| Crystal | Space group | Theory | Magnetic moment [μB/formula unit] |
|---|---|---|---|
| HfAu<sub>2</sub> | I4/mmm | LAK | 0.21 |
| cubic double perovskite Ba<sub>2</sub>CaReO<sub>6</sub> | - | DFT (PBE) | 0.00 |
| Bi3InSe6 | R3m | r2SCAN+rVV10 | 0.00 |
| BaHgO<sub>3</sub> | Pm-3m | DFT (r2SCAN) | 0.00 |
| SrCu<sub>4</sub>Ag | Cmmm | DFT (r2SCAN) | 0.00 |
| barium hexafluorohafnate | R-3 | DFT (r2SCAN) | 0.00 |
| Mg<sub>3</sub>AgSb<sub>3</sub> | P2<sub>1</sub>/m | r2SCAN+rVV10 | 0.00 |
| ZrMnBe | Cmcm | DFT (r2SCAN) | 0.00 |